Computed values

In4P3Sb [R3m] was studied in r2SCAN meta-GGA, where its unit cell volume (hexagonal axes) equals 671.2 Å³ and its number of formula units Z equals 3.
Rb2Ba2BiSb [P-4m2] was studied in PET-MAD-S 1.6 (machine-learned potential), where its unit cell volume (Z = 2) equals 602.9 Å³ and its volume per atom equals 50.24 Å³.
MgCd3Te4 [Amm2] was studied in r2SCAN meta-GGA, where its unit cell volume equals 557.9 Å³ and its number of formula units Z equals 2.
C2RhU [Pmmn] was studied in r2SCAN meta-GGA, where its unit cell volume equals 101.5 Å³ and its number of formula units Z equals 2.
Within HISS, AsGa4PSb2 [R3m] is found to have a unit cell volume (hexagonal axes) of 592.3 Å³ and a number of formula units Z of 3.
Within r²SCAN+rVV10, Pt3Sb4Th3 [I-43d] is found to have a unit cell volume (40 atoms) of 968.4 Å³ and a volume per atom of 24.21 Å³.
Within r²SCAN+rVV10, KAlO2 [P41212] is found to have a unit cell volume (Z = 4) of 231.2 Å³.
Within SevenNet-l3i5 (machine-learned potential), LaRhAs [I41md] is found to have a unit cell volume of 267.1 Å³ and a number of atoms in the cell of 12.